First-principles data

triclinic HfNb₂O₅ in P1̄
functional: DFT-r2SCAN
remark: the magnetic order is undecided
magnetic moment: 0.06 μB/atom